| Compound | Theory | Remark | n(633 nm) |
|---|---|---|---|
| melt-quenched amorphous Zn19.3Sn11.2Si7.2In2.4O59.8 | r2SCAN with HSE06's shift | a learned potential made the glass | 1.931 |